{"formula": "Nb5Si3N", "sg": "P63/mcm", "xc": "r2SCAN", "remark": "metallic, and in good metals electrons carry most of the heat", "B/G": 1.68, "speed of sound (longitudinal) [km s⁻¹]": 7.38, "transverse sound velocity [km s⁻¹]": 4.25, "average speed of sound [km s⁻¹]": 4.72, "Debye temperature [K]": 576, "minimum lattice thermal conductivity κ_min [W/(m K)]": 1.5}